Q: What does MACE-MPA-0 (machine-learned potential) give for VMoCo2Si2 in P-4m2?
A: The unit cell volume is 84.26 Å³ and the number of atoms in the cell is 6.

Task: estimate the HSE06 hybrid DFT result for Be2Zn4Se2TeS3 in Cm.
Answer: unit cell volume 489.1 Å³, number of atoms in the cell 24 and volume per atom 20.38 Å³

Q: What does r2SCAN meta-GGA give for NaSbSe2 in Fd-3m?
A: The unit cell volume is 1640 Å³, the number of atoms in the cell is 64 and the volume per atom is 25.63 Å³.

Q: What does HSE06 hybrid DFT give for BaNa2GeSSe3 in Cmm2?
A: The unit cell volume (32 atoms) is 874.6 Å³ and the volume per atom is 27.33 Å³.

Q: What does PET-OMAD-S (machine-learned potential) give for CsYZnSe3 in Cmcm?
A: The unit cell volume (24 atoms) is 698.6 Å³.

Task: estimate the BEEF-vdW result for Zr2OF5 in I4/mmm.
Answer: unit cell volume 297.4 Å³, number of atoms in the cell 16 and volume per atom 18.59 Å³

Task: estimate the B3LYP result for half-Heusler niobium iron antimonide.
Answer: unit cell volume 211.8 Å³, number of formula units Z 4 and volume per atom 17.65 Å³

Q: What does DFT (PBEsol) give for NaLi3Ru4O8 in C2/m?
A: The unit cell volume is 283.2 Å³ and the number of formula units Z is 2.

Q: What does r2SCAN meta-GGA give for CaAuP in P63/mmc?
A: The unit cell volume is 249.8 Å³, the number of formula units Z is 4 and the volume per atom is 20.82 Å³.

Q: What does rev-vdW-DF2 give for MgCuAl in I4mm?
A: The unit cell volume (Z = 2) is 95.33 Å³.

Task: estimate the r2SCAN meta-GGA result for CaZn2CoTe4 in Pmn21.
Answer: unit cell volume 506.6 Å³ and number of formula units Z 2

Task: estimate the MS1 result for HfFeAs in P-62m (remark: not the ground state; doubtful).
Answer: unit cell volume 134.7 Å³, number of atoms in the cell 9 and volume per atom 14.97 Å³